Computed values

Mg1 Pd1 Pt6 (P4/mmm) by r²SCAN -> CIELAB lightness L* 88, colour parameter a* -1, b* value 5, chroma in the CIE L*a*b* colour space 5
Al1 Rh3 (I4/mmm) by r²SCAN -> CIELAB lightness L* 84, colour parameter a* 3, b* value 1, chroma in the CIE L*a*b* colour space 3
Cu1 P2 U1 (I4/mmm) by r²SCAN -> CIELAB lightness L* 76, colour parameter a* 0.00, b* value 2, chroma in the CIE L*a*b* colour space 2
Pt2 Rh2 Ti3 (C2/m) by r²SCAN -> CIELAB lightness L* 79, colour parameter a* 0.00, b* value -1, chroma in the CIE L*a*b* colour space 1